Zr$_2$TiSn (space group P4/mmm) by DFT (r2SCAN) → calculated band gap E$_g$ 0.0 eV
ScAl(BO3)2 (space group R-3) by GW (G₀W₀@r²SCAN) → calculated band gap E$_g$ 8.0 eV
Ag$_5$CrCl$_8$ (space group Cmmm) by hybrid DFT (HSE06) → calculated band gap E$_g$ 2.6 eV
SnZnSSe (space group R3m) by rSCAN → calculated band gap E$_g$ 1.1 eV
NaBiHf2O6 (space group Imm2), +1% uniaxial strain along [001] by evGW0@PBEsol → calculated band gap E$_g$ 4.4 eV
Cs2Ag2TiSe4 (space group C222) by hybrid DFT (HSE06) → calculated band gap E$_g$ 2.2 eV
ZnSi$_3$P$_2$ (space group I$\bar{4}$m2) by hybrid DFT (HSE06) → calculated band gap E$_g$ 0.7 eV
Sn$_3$Ge$_4$C (space group P3m1), under 3 GPa by hybrid DFT (HSE06) → calculated band gap E$_g$ 0.0 eV